We ran PBEsol on Ni2CuPb (space group I4/mmm) and found that its conventional cell volume (Z = 2) is 108.3 Å³ and its volume per atom is 13.54 Å³.
We ran r2SCAN on Ti2In5 (space group P4/mbm) and found that its cell volume V (14 atoms) is 301.8 Å³.
We ran rVV10 on C14H24Sn2 (space group C2/m) and found that its unit cell volume is 853.6 Å³ and its number of formula units Z is 2.
When SnSi5C6 (space group Pmm2) is calculated with PBEsol, the unit-cell volume is 133.7 Å³ and the number of formula units Z is 1.
We ran r2SCAN on Ta2Co3Ru3 (space group Fmmm) and found that its volume of the unit cell (Z = 4) is 421.9 Å³.
We ran r2SCAN on MgCoNi2B2 (space group P6222) and found that its volume of the conventional unit cell (18 atoms) is 175.5 Å³ and its volume per atom is 9.750 Å³.
We ran PBEsol on HgMn2Zn2STe4 (space group P1) and found that its cell volume V (Z = 2) is 557.2 Å³.
We ran LDA on Li2Au (space group I4/mcm) and found that its unit-cell volume is 200.0 Å³ and its number of formula units Z is 4.